Computed values

| crystal | space group | theory | remark | result |
|---|---|---|---|---|
| Mn$_{7}$CoLa$_{3}$Ca$_{4}$O$_{24}$ | R3, rhombohedral | HSE06 hybrid DFT | - | conventional cell volume (hexagonal axes) 1252 Å³; number of formula units Z 3 |
| Cd$_{4}$HgSTe$_{4}$ | R3m, rhombohedral | GAM | - | volume of the unit cell (hexagonal axes) 1088 Å³; number of atoms in the cell 30 |
| LiYSb | P63/mmc | r2SCAN meta-GGA | - | unit cell volume (6 atoms) 135.0 Å³ |
| SiSn | Pmma, orthorhombic | DFT (PBEsol) | - | unit cell volume 106.7 Å³; number of atoms in the cell 4 |
| Pt$_{2}$CsTe$_{3}$ | R$\bar{3}$m, rhombohedral | LAK | - | unit-cell volume (hexagonal axes, 36 atoms) 1267 Å³; volume per atom 35.20 Å³ |
| InPtLuLi | F$\bar{4}$3m, cubic | r2SCAN meta-GGA | - | unit cell volume 294.9 Å³; number of atoms in the cell 16; volume per atom 18.43 Å³ |
| CrPtAl | P63/mmc | MACE-MPA-0 (machine-learned potential) | not the ground state | conventional cell volume (Z = 2) 89.88 Å³ |
| Ru$_{3}$CoY$_{2}$Si$_{4}$ | P$\bar{4}$m2, tetragonal | r2SCAN meta-GGA | - | volume of the conventional unit cell (Z = 1) 160.6 Å³ |
| Cu$_{2}$CdMgO$_{4}$ | Pm, monoclinic | DFT (PBEsol) | - | conventional cell volume (8 atoms) 99.24 Å³ |
| Al$_{2}$S$_{2}$Se | C2/m, monoclinic | HSE06+D3 | - | volume of the conventional unit cell (20 atoms) 429.0 Å³ |
| In4TeSeS2 | P3m1 | DFT-LDA | - | volume of the conventional unit cell (8 atoms) 222.1 Å³ |
| CsIrS2 | R-3m, no. 166 | r2SCAN meta-GGA | - | cell volume (hexagonal axes, Z = 3) 310.8 Å³ |
| SrEr2Mg5 | P4/mmm | r2SCAN meta-GGA | - | unit cell volume (Z = 1) 222.4 Å³ |
| Li$_{4}$CsF$_{5}$ | I4$_{1}$/amd, tetragonal | r2SCAN+rVV10 | - | cell volume 454.0 Å³; number of formula units Z 4 |
| Ta$_{4}$Sr$_{2}$H$_{13}$ | F$\bar{4}$3m, cubic | r2SCAN meta-GGA | - | unit cell volume 725.8 Å³; number of formula units Z 4 |
| IrLa$_{5}$Ge$_{2}$ | Pnma, orthorhombic | r2SCAN meta-GGA | - | unit cell volume (Z = 4) 937.3 Å³ |